Within r2SCAN+rVV10, BaBeSi2Te6 (I4/mcm) is found to have a theoretical density of 4.68 g/cc, a decomposition energy (negative if stable) of 35 meV atom⁻¹ and a cohesion energy of 3.63 eV/atom.